Sc₆HfIn [P4/mmm] was studied in r2SCAN meta-GGA, where its energy above the convex hull equals 69 meV atom⁻¹, its cohesive energy of the solid equals 4.24 eV atom⁻¹, its electronic density of states at the Fermi level N(EF) equals 0.91 per eV per atom, its unrenormalized Sommerfeld coefficient γ0 equals 17.12 mJ/(mol K²), its density equals 4.96 g/cc and its ΔHf (incl. SOC) equals -0.125 eV atom⁻¹. Within r2SCAN meta-GGA, TiRuPdAl [P4mm] is found to have an energy above the convex hull of 77 meV atom⁻¹, a cohesive energy of the solid of 5.47 eV atom⁻¹, an electronic density of states at the Fermi level N(EF) of 0.47 per eV per atom, an unrenormalized Sommerfeld coefficient γ0 of 4.48 mJ/(mol K²) and a density of 8.15 g/cc. Within r2SCAN meta-GGA, Sc₄AuGaO [Cmcm] is found to have an energy above the convex hull of 80 meV atom⁻¹, a cohesive energy of the solid of 4.99 eV atom⁻¹, an electronic density of states at the Fermi level N(EF) of 0.28 per eV per atom, an unrenormalized Sommerfeld coefficient γ0 of 4.55 mJ/(mol K²), a density of 5.96 g/cc and a ΔHf (incl. SOC) of -1.410 eV atom⁻¹. Sc₄Ag₂InGa [R3̄m] was studied in r2SCAN meta-GGA, where its energy above the convex hull equals 7 meV atom⁻¹, its cohesive energy of the solid equals 3.85 eV atom⁻¹, its electronic density of states at the Fermi level N(EF) equals 0.59 per eV per atom, its unrenormalized Sommerfeld coefficient γ0 equals 11.12 mJ/(mol K²) and its density equals 5.93 g/cc. CoRh₂Te₆ [C2/m] was studied in r2SCAN+rVV10, where its energy above the convex hull equals 36 meV atom⁻¹, its cohesive energy of the solid equals 3.86 eV atom⁻¹, its electronic density of states at the Fermi level N(EF) equals 0.52 per eV per atom, its unrenormalized Sommerfeld coefficient γ0 equals 10.98 mJ/(mol K²), its density equals 8.07 g/cc and its ΔHf (incl. SOC) equals -0.347 eV atom⁻¹. Within r2SCAN meta-GGA, RhPt₂Al₄ [R3̄m] is found to have an energy above the convex hull of 0.0 meV atom⁻¹, a cohesive energy of the solid of 5.57 eV atom⁻¹, an electronic density of states at the Fermi level N(EF) of 0.12 per eV per atom, an unrenormalized Sommerfeld coefficient γ0 of 2.03 mJ/(mol K²), a density of 9.45 g/cc and a ΔHf (incl. SOC) of -1.109 eV atom⁻¹. TaW₂Cr [F4̄3m] was studied in r2SCAN meta-GGA, where its energy above the convex hull equals 136 meV atom⁻¹, its cohesive energy of the solid equals 6.80 eV atom⁻¹, its electronic density of states at the Fermi level N(EF) equals 0.50 per eV per atom, its unrenormalized Sommerfeld coefficient γ0 equals 4.68 mJ/(mol K²), its density equals 16.29 g/cc and its ΔHf (incl. SOC) equals 0.051 eV atom⁻¹. Within r2SCAN meta-GGA, CaCoGa6 [P4/mmm] is found to have an energy above the convex hull of 33 meV atom⁻¹, a cohesive energy of the solid of 3.29 eV atom⁻¹, an electronic density of states at the Fermi level N(EF) of 0.35 per eV per atom, an unrenormalized Sommerfeld coefficient γ0 of 6.48 mJ/(mol K²) and a density of 6.11 g/cc. Y₃Rh [Pnma] was studied in r2SCAN meta-GGA, where its energy above the convex hull equals 0.0 meV atom⁻¹, its cohesive energy of the solid equals 4.97 eV atom⁻¹, its electronic density of states at the Fermi level N(EF) equals 0.91 per eV per atom, its unrenormalized Sommerfeld coefficient γ0 equals 8.56 mJ/(mol K²) and its density equals 5.63 g/cc. Within r2SCAN meta-GGA, Y6AgAu5 [Cmmm] is found to have an energy above the convex hull of 28 meV atom⁻¹, a cohesive energy of the solid of 4.55 eV atom⁻¹, an electronic density of states at the Fermi level N(EF) of 0.56 per eV per atom, an unrenormalized Sommerfeld coefficient γ0 of 16.0 mJ/(mol K²), a density of 9.72 g/cc and a ΔHf (incl. SOC) of -0.851 eV atom⁻¹. Within r2SCAN meta-GGA, Y₆Co₂Te [Immm] is found to have an energy above the convex hull of 98 meV atom⁻¹, a cohesive energy of the solid of 4.37 eV atom⁻¹, an electronic density of states at the Fermi level N(EF) of 0.55 per eV per atom, an unrenormalized Sommerfeld coefficient γ0 of 11.61 mJ/(mol K²), a density of 5.54 g/cc and a ΔHf (incl. SOC) of -0.316 eV atom⁻¹. Within r2SCAN meta-GGA, Li4Zn2SnGe [P-4m2] is found to have an energy above the convex hull of 27 meV atom⁻¹, a cohesive energy of the solid of 2.40 eV atom⁻¹, an electronic density of states at the Fermi level N(EF) of 0.015 per eV per atom, an unrenormalized Sommerfeld coefficient γ0 of 0.24 mJ/(mol K²), a density of 4.67 g/cc and a ΔHf (incl. SOC) of -0.350 eV atom⁻¹.